Task: estimate the r2SCAN result for tetragonal Al2 Co2 Ir1 Mn2 Pt1 (space group P-4m2).
Answer: ΔE_hull 14 meV per atom, E_coh 5.14 eV per atom, density of states at the Fermi level 0.30 per eV per atom, γ_band 5.60 mJ/(mol K²), mass density 10.71 g cm⁻³ and SOC-corrected formation energy -0.642 eV per atom

Q: What does r2SCAN give for Hf3V8Al (space group R3m)?
A: The ΔE_hull is 88 meV per atom, the E_coh is 5.01 eV per atom, the density of states at the Fermi level is 1.06 per eV per atom, the γ_band is 30.0 mJ/(mol K²), the mass density is 8.27 g cm⁻³ and the SOC-corrected formation energy is -0.008 eV per atom.

Task: estimate the r2SCAN+rVV10, harmonic, at constant volume result for monoclinic In2 K2 Te3 (space group C2/m).
Answer: harmonic heat capacity CV at 298 K (r2SCAN) 170.8 J/(mol K)

Task: estimate the r2SCAN result for orthorhombic In1 Mg1 Zn10 (space group Pmmm).
Answer: ΔE_hull 80 meV per atom, E_coh 1.54 eV per atom, density of states at the Fermi level 0.30 per eV per atom, γ_band 8.5 mJ/(mol K²) and mass density 6.67 g cm⁻³